| crystal | symmetry | functional | result |
|---|---|---|---|
| orthorhombic barium zinc silicide (Ba2ZnSi) | Amm2, #38 | PBEsol | unit cell volume 252.6 Å³; number of formula units Z 2 |
| trigonal CsGeBiCl6 | P312, #149 | r2SCAN | unit cell volume (Z = 1) 330.9 Å³ |